First-principles data

r2SCAN+U predicts that Sr3Ni2O5 (No. 71) has a bulk modulus B of 122 GPa.

r2SCAN with HSE06 band edges gives Al on Si's site in BeAl2SiN4 (I-42m) (remark: further charges may be stable) an unpaired electron count at charge 0 of 1 and an unpaired electron count at charge -1 of 0.00.

DFT (r2SCAN) gives AuSb2P (No. 25) an imaginary part of the interband dielectric function at 0.5 eV of 29, an imaginary part of the interband dielectric function at 0.75 eV of 49, an imaginary part of the interband dielectric function at 1 eV of 73, an imaginary part of the interband dielectric function at 1.25 eV of 44, an imaginary part of the interband dielectric function at 1.5 eV of 33 and an imaginary part of the interband dielectric function at 2 eV of 24.

r2SCAN+rVV10 predicts that C12H18MoN6O3 (No. 148) has a pressure coefficient of the band gap dE_g/dP of -49.4 meV/GPa, a calculated band gap volume deformation potential of 0.75 eV, a calculated volume deformation potential of the minimum direct band gap of 0.35 eV and a bulk modulus of 15.2 GPa.

DFT (r2SCAN) gives Rb2Zr3OF12 (No. 166) a lattice vibrational free energy at 50 K of 52 meV/atom, a lattice vibrational free energy at 100 K of 49 meV/atom, a lattice vibrational free energy at 200 K of 37 meV/atom, a lattice vibrational free energy at 298 K of 15 meV/atom, a lattice vibrational free energy at 600 K of -89 meV/atom and a lattice vibrational free energy at 1000 K of -284 meV/atom.

r2SCAN+U predicts that Ba4SrMo3O12 (No. 71) has an energy separation to the next valence band of the same spin of 0.60 eV.

DFT (r2SCAN) predicts that LiGaSi2O6 (C2/c) has a static dielectric constant ε0 of 8.8.

PET-OMat-S (machine-learned potential) gives Sn4ZnS2Se3 (No. 44) (on the lattice of Cd4ZnS2Se3) a softest optical mode frequency at q = 0 (negative if unstable) of 20.06 cm^-1.

r2SCAN+rVV10 gives NaCl-type neptunium monotelluride a wavelength of the dip in reflectivity of 420 nm and a reflectance at the dip of 20 %.

anisotropic Eliashberg theory in r2SCAN gives Ti3GeN (No. 63) an anisotropic Eliashberg Tc with the r2SCAN functional (incl. SOC correction, if any) of 0.0 K.

r2SCAN + SOC predicts that holes in BaCaTe4 (P4/nbm) (remark: The undoped crystal's own electrons and holes change the coefficient by 10 μV/K or more up to 10¹⁹ per cm³ at 600 K and up to 10¹⁹ at 900 K, and the second set's often at heavier doping and lower temperature too. Those values, of which some even have their sign reversed, hang on the gap, and on giving electrons and holes the same relaxation time. r2SCAN usually makes a gap too narrow. HSE06 gives these bands a gap of 0.80 eV) has a peak τ-scaled power factor σS²/τ at 300 K of 3.9 ×10¹⁰ W/(m K² s), a peak τ-scaled power factor σS²/τ at 600 K of 10 ×10¹⁰ W/(m K² s) and a peak τ-scaled power factor σS²/τ at 900 K of 17 ×10¹⁰ W/(m K² s).

r2SCAN0 predicts that Nb3Au (Pm-3n) has a spin contribution to the Nb magnetic moment of 0.30 μ_B.